When the barium magnesium aluminum silicide BaMgAlSi2 in I-4m2, tetragonal is calculated with r²SCAN, the V_zz(Si) is -4.93 ×10²¹ V/m² and the EFG asymmetry parameter η at the Si site is 0.72. We ran r²SCAN on the Co-Ni compound Co4Ni in I4/m, tetragonal and found that its V_zz(Co) is 0.93 ×10²¹ V/m², its EFG asymmetry parameter η at the Co site is 0.10, its Co NQCC (absolute value) is 9.45 MHz, its frequency of the uppermost Co NQR line is 2.02 MHz, its V_zz(Ni) is -0.10 ×10²¹ V/m² and its EFG asymmetry parameter η at the Ni site is 0.00. We ran r²SCAN on Ca4Pd3Ga in Pmm2 and found that its V_zz(Ga) is 6.51 ×10²¹ V/m², its EFG asymmetry parameter η at the Ga site is 0.14, its Ga NQCC (absolute value) is 26.9 MHz and its frequency of the uppermost Ga NQR line is 13.5 MHz. We ran r²SCAN+rVV10 on zero-dimensional perovskite tetracesium lead hexabromide and found that its V_zz(Pb) is -1.08 ×10²¹ V/m², its EFG asymmetry parameter η at the Pb site is 0.00, its V_zz(Br) is 10.4 ×10²¹ V/m², its EFG asymmetry parameter η at the Br site is 0.22, its Br NQCC (absolute value) is 77.8 MHz and its frequency of the uppermost Br NQR line is 39.2 MHz. We ran r²SCAN on the Ti-Cu-Zn compound Ti2CuZn3 in Fmmm, orthorhombic and found that its V_zz(Cu) is 3.82 ×10²¹ V/m², its EFG asymmetry parameter η at the Cu site is 0.03, its Cu NQCC (absolute value) is 20.3 MHz and its frequency of the uppermost Cu NQR line is 10.2 MHz. We ran r²SCAN on the scandium nickel silicide Sc3Ni3Si in C2/m, monoclinic and found that its V_zz(Si) is -0.69 ×10²¹ V/m² and its EFG asymmetry parameter η at the Si site is 0.80. When EuNi4B in P6/mmm is calculated with r²SCAN, the V_zz(B) is -0.46 ×10²¹ V/m², the EFG asymmetry parameter η at the B site is 0.00, the B NQCC (absolute value) is 0.447 MHz and the frequency of the uppermost B NQR line is 0.224 MHz. When the yttrium chromium oxide Y2Cr2O7 in I4_1/a, tetragonal is calculated with r²SCAN+U, the V_zz(Y) is -14.5 ×10²¹ V/m², the EFG asymmetry parameter η at the Y site is 0.31, the V_zz(Cr) is -6.63 ×10²¹ V/m², the EFG asymmetry parameter η at the Cr site is 0.85, the Cr NQCC (absolute value) is 24.0 MHz and the frequency of the uppermost Cr NQR line is 13.4 MHz. We ran r²SCAN+rVV10 on C14H11NO3S in P-1, triclinic and found that its V_zz(N) is -6.14 ×10²¹ V/m², its EFG asymmetry parameter η at the N site is 0.31, its N NQCC (absolute value) is 3.03 MHz, its frequency of the uppermost N NQR line is 2.51 MHz, its V_zz(S) is 15.6 ×10²¹ V/m² and its EFG asymmetry parameter η at the S site is 0.41. When Y2MnPt3Al4 in P-4m2 is calculated with r²SCAN, the V_zz(Y) is 4.95 ×10²¹ V/m², the EFG asymmetry parameter η at the Y site is 0.41, the V_zz(Mn) is -1.28 ×10²¹ V/m², the Mn NQCC (absolute value) is 10.2 MHz and the frequency of the uppermost Mn NQR line is 2.75 MHz. When C12H12Cl2CuN4O10 in P-1, triclinic is calculated with r²SCAN+rVV10, the V_zz(Cu) is -7.57 ×10²¹ V/m², the EFG asymmetry parameter η at the Cu site is 0.60, the Cu NQCC (absolute value) is 40.3 MHz, the frequency of the uppermost Cu NQR line is 21.3 MHz, the V_zz(Cl) is -0.80 ×10²¹ V/m² and the EFG asymmetry parameter η at the Cl site is 0.86. When Ra2CaRuO6 in Fm-3m is calculated with r²SCAN, the V_zz(Ra) is -4.73 ×10²¹ V/m², the EFG asymmetry parameter η at the Ra site is 0.00, the V_zz(Ca) is -0.21 ×10²¹ V/m², the EFG asymmetry parameter η at the Ca site is 0.00, the Ca NQCC (absolute value) is 0.203 MHz and the frequency of the uppermost Ca NQR line is 0.044 MHz. We ran r²SCAN+U on the lanthanum iron gallium oxide La2FeGaO6 in P2_1/c, monoclinic and found that its V_zz(La) is -11.2 ×10²¹ V/m², its EFG asymmetry parameter η at the La site is 0.27, its La NQCC (absolute value) is 55.8 MHz, its frequency of the uppermost La NQR line is 11.9 MHz, its V_zz(Fe) is -0.50 ×10²¹ V/m² and its EFG asymmetry parameter η at the Fe site is 0.45. When the Zr-Cu compound Zr3Cu in Imm2, orthorhombic is calculated with r²SCAN, the V_zz(Cu) is 1.78 ×10²¹ V/m², the EFG asymmetry parameter η at the Cu site is 0.62, the Cu NQCC (absolute value) is 9.45 MHz and the frequency of the uppermost Cu NQR line is 5.02 MHz. When the strontium promethium protactinium sulfide Sr2PmPaS6 in P2_1/c, monoclinic is calculated with r²SCAN+rVV10, the V_zz(Sr) is -4.00 ×10²¹ V/m², the EFG asymmetry parameter η at the Sr site is 0.66, the Sr NQCC (absolute value) is 29.5 MHz, the frequency of the uppermost Sr NQR line is 4.74 MHz, the V_zz(Pa) is -6.75 ×10²¹ V/m² and the EFG asymmetry parameter η at the Pa site is 0.49. We ran r²SCAN on the Ba-Zn-Al compound Ba3Zn9Al2 in Immm, orthorhombic and found that its V_zz(Al) is -0.60 ×10²¹ V/m², its EFG asymmetry parameter η at the Al site is 1, its Al NQCC (absolute value) is 2.12 MHz and its frequency of the uppermost Al NQR line is 0.562 MHz.